Simulation summary

| Compound | Symmetry | Theory | Result |
|---|---|---|---|
| K5H4I | Immm | PBEsol+D3 | unit cell volume (20 atoms) 542.6 Å³ |
| SnMgO2 | P4mm | PET-OMAD-S+D3(BJ) (machine-learned potential) | unit cell volume 62.79 Å³; number of formula units Z 1 |
| InGaAs2 | P3m1 | DFT (PBEsol) | unit cell volume 103.8 Å³; number of formula units Z 1 |
| C12H6Se6 | C2/c | HSE06+D3(BJ) | unit cell volume 1413 Å³; number of atoms in the cell 96; volume per atom 14.72 Å³ |